Calculated properties

InRh<sub>2</sub> (space group Pnma, No. 62); r²SCAN; CIELAB lightness 84; a* coordinate in CIELAB color space 1; b* 4; chroma C* 4
BaSr2ZnO4 (space group Cmcm); r²SCAN (remark: has imaginary modes; without LO-TO splitting); ω<sub>max</sub>(Γ) 584 cm^-1